First-principles data

compound & symmetry & method & result \\
\hline
ordered Mg₀.₅Zn₀.₅Se & P-4m2 & r2SCAN and r2SCAN+rVV10 & highest longitudinal-optic (LO) polar mode frequency 351 cm⁻¹ \\
C14H14BrNO5 & P21 & r2SCAN+rVV10 & average C Bader charge 0.22 e; average H Bader charge 0.08 e; average O Bader charge -0.91 e; average N Bader charge 0.44 e; average Br Bader charge -0.11 e \\